DFT results

Calculations on K2NaAlP2 (space group Ibam, No. 72) with r2SCAN+rVV10 yield a molar heat capacity at constant volume at 50 K of 37.8 J/(mol K), a molar heat capacity at constant volume at 100 K of 85.8 J/(mol K), a molar heat capacity at constant volume at 200 K of 125.4 J/(mol K), a molar heat capacity at constant volume at 298 K of 137.4 J/(mol K), a molar heat capacity at constant volume at 600 K of 146.4 J/(mol K) and a molar heat capacity at constant volume at 1000 K of 148.2 J/(mol K).
With r2SCAN+rVV10, we obtain for BiCrSe3 (space group P21/m) a molar heat capacity at constant volume at 50 K of 46.0 J/(mol K), a molar heat capacity at constant volume at 100 K of 88.0 J/(mol K), a molar heat capacity at constant volume at 200 K of 113.0 J/(mol K), a molar heat capacity at constant volume at 298 K of 119.0 J/(mol K), a molar heat capacity at constant volume at 600 K of 123.5 J/(mol K) and a molar heat capacity at constant volume at 1000 K of 124.0 J/(mol K).
Calculations on Sr2Mg(BO3)2 (space group C2/m) with r2SCAN meta-GGA yield a molar heat capacity at constant volume at 50 K of 26 J/(mol K), a molar heat capacity at constant volume at 100 K of 81 J/(mol K), a molar heat capacity at constant volume at 200 K of 148 J/(mol K), a molar heat capacity at constant volume at 298 K of 185 J/(mol K), a molar heat capacity at constant volume at 600 K of 238 J/(mol K) and a molar heat capacity at constant volume at 1000 K of 258 J/(mol K).
Calculations on NiCrV4O12 (space group P1, No. 1) with r2SCAN+U yield a molar heat capacity at constant volume at 50 K of 50 J/(mol K), a molar heat capacity at constant volume at 100 K of 139 J/(mol K), a molar heat capacity at constant volume at 200 K of 261 J/(mol K), a molar heat capacity at constant volume at 298 K of 328 J/(mol K), a molar heat capacity at constant volume at 600 K of 407 J/(mol K) and a molar heat capacity at constant volume at 1000 K of 432 J/(mol K).
With r2SCAN+rVV10, we obtain for Cd3TeSe2 (space group Fdd2, No. 43) a molar heat capacity at constant volume at 50 K of 70.8 J/(mol K), a molar heat capacity at constant volume at 100 K of 115.8 J/(mol K), a molar heat capacity at constant volume at 200 K of 139.2 J/(mol K), a molar heat capacity at constant volume at 298 K of 144.6 J/(mol K), a molar heat capacity at constant volume at 600 K of 148.2 J/(mol K) and a molar heat capacity at constant volume at 1000 K of 149.4 J/(mol K).
With r2SCAN meta-GGA, we obtain for Ag2Ga2TeS3 (space group C2, No. 5) a molar heat capacity at constant volume at 50 K of 73.6 J/(mol K), a molar heat capacity at constant volume at 100 K of 124.8 J/(mol K), a molar heat capacity at constant volume at 200 K of 171.2 J/(mol K), a molar heat capacity at constant volume at 298 K of 185.6 J/(mol K), a molar heat capacity at constant volume at 600 K of 196.0 J/(mol K) and a molar heat capacity at constant volume at 1000 K of 198.4 J/(mol K).
With r2SCAN+rVV10, we obtain for Zn2SiTe4 (space group I-42m, No. 121) a molar heat capacity at constant volume at 50 K of 73.5 J/(mol K), a molar heat capacity at constant volume at 100 K of 121.8 J/(mol K), a molar heat capacity at constant volume at 200 K of 155.4 J/(mol K), a molar heat capacity at constant volume at 298 K of 165.2 J/(mol K), a molar heat capacity at constant volume at 600 K of 172.2 J/(mol K) and a molar heat capacity at constant volume at 1000 K of 173.6 J/(mol K).
Calculations on Ba5PN5 (space group C2/m, No. 12) with r2SCAN meta-GGA yield a molar heat capacity at constant volume at 50 K of 77 J/(mol K), a molar heat capacity at constant volume at 100 K of 140 J/(mol K), a molar heat capacity at constant volume at 200 K of 198 J/(mol K), a molar heat capacity at constant volume at 298 K of 228 J/(mol K), a molar heat capacity at constant volume at 600 K of 258 J/(mol K) and a molar heat capacity at constant volume at 1000 K of 268 J/(mol K).